Calculated properties

| formula | method | remark | harmonic heat capacity (100 K) [J/(g K)] | harmonic heat capacity (150 K) [J/(g K)] | harmonic heat capacity (200 K) [J/(g K)] | harmonic heat capacity (250 K) [J/(g K)] | harmonic heat capacity (300 K) [J/(g K)] | harmonic heat capacity (400 K) [J/(g K)] |
|---|---|---|---|---|---|---|---|---|
| amorphous P16O60Al8Na14K2 | r2SCAN+rVV10 | a learned potential made the glass | 0.354 | 0.508 | 0.627 | 0.722 | 0.798 | 0.912 |
| amorphous zirconium niobium oxide (Nb/(Zr+Nb) = 0.4) | r2SCAN+rVV10 | a learned potential made the glass | 0.186 | 0.289 | 0.369 | 0.428 | 0.471 | 0.526 |